Compound; Space group; Functional; Result
cubic perovskite strontium titanium trioxide; -; LDA; "unit-cell volume 57.41 Å³; number of atoms in the cell 5"
AgAl intermetallic; C2/m, no. 12; PBEsol; "volume of the conventional unit cell 259.7 Å³; number of formula units Z 8"
Mg2Y2Rh4SnSi3; C2/m; MACE-MPA-0 (machine-learned potential); "unit-cell volume 858.9 Å³; number of atoms in the cell 48"
Ca2Pd6Ge (calcium palladium germanide); R-3m, no. 166; r2SCAN; "conventional cell volume (hexagonal axes) 484.6 Å³; number of atoms in the cell 27"
CrIr2 intermetallic; I4/mmm, no. 139; SevenNet-0 (machine-learned potential); "unit cell volume 81.45 Å³; number of atoms in the cell 6; volume per atom 13.58 Å³"
Ag2SnTe3; Cc; MACE-MPA-0 (machine-learned potential); unit cell volume (Z = 4) 826.7 Å³
Be3CdMg3S7 (beryllium cadmium magnesium sulfide); R3m, no. 160; PET-OMAD-S (machine-learned potential); unit cell volume (hexagonal axes, Z = 3) 800.2 Å³
BaSrCd4As4 (barium strontium cadmium arsenide); C2/m, no. 12; PET-OMAD-S (machine-learned potential); "volume of the conventional unit cell 518.9 Å³; number of formula units Z 2"
Pd9In2Bi intermetallic; P4/mmm, no. 123; r2SCAN; "cell volume 196.4 Å³; number of formula units Z 1"
Na2Se3Si; P-1, no. 2; r2SCAN; "cell volume 365.0 Å³; number of formula units Z 2"
BaSn3; I4/mmm; r2SCAN; unit cell volume (32 atoms) 1020 Å³
RbKAuAs (rubidium potassium gold arsenide); P2_1/m, no. 11; PBEsol; cell volume (Z = 2) 242.7 Å³